DFT (r2SCAN) predicts that Ni13Ga9 with 2 of 9 Ga atoms replaced by In has a volume change relative to the constituent elements of -15.0 %, an enthalpy of formation from the elements of -0.312 eV/atom and an energy above the convex hull of competing phases of 0.028 eV/atom.